First-principles data

r²SCAN+SOC run on tetragonal AgTlS₂ (P-4m2) finished: unit cell volume (Z = 1) = 102.1 Å³, volume per atom = 25.54 Å³
r²SCAN run on tetragonal CaRuPtSi₂ (I-4m2) finished: volume of the unit cell (Z = 2) = 168.5 Å³, volume per atom = 16.85 Å³
MACE-MPA-0 (machine-learned potential) run on hexagonal tantalum(III) nitride (TaN) (P6₃/mmc) finished: volume of the unit cell = 43.08 Å³, number of formula units Z = 2
PET-MAD-S 1.6 (machine-learned potential) run on AuGaTe2 (P3m1) finished: cell volume V (4 atoms) = 123.5 Å³
GGA-PBE run on mattagamite (cobalt ditelluride) finished: conventional cell volume (6 atoms) = 133.7 Å³
BEEF-vdW run on cubic Mo₆RhAg (Pm-3) finished: cell volume V = 127.0 Å³, number of atoms in the cell = 8
r²SCAN run on monoclinic Zr₄W₂Ga₃C₃ (C2/c) finished: unit cell volume = 731.5 Å³, number of atoms in the cell = 48, volume per atom = 15.24 Å³
vdW-DF-cx run on alpha-molybdenum diboride finished: cell volume V (3 atoms) = 26.00 Å³
PET-OMat-S (machine-learned potential) run on Rh5Sn (C2/m) finished: cell volume V = 180.3 Å³, number of formula units Z = 2, volume per atom = 15.02 Å³
r²SCAN+rVV10 run on orthorhombic NaAlS₂ (Pna2₁) finished: cell volume = 355.5 Å³, number of formula units Z = 4
r²SCAN run on orthorhombic Sr₂F₅ (Ibam) finished: unit cell volume (28 atoms) = 391.7 Å³
PBE+D3 run on Cd3ZnO4 (C2/m) finished: cell volume V = 202.3 Å³, number of formula units Z = 2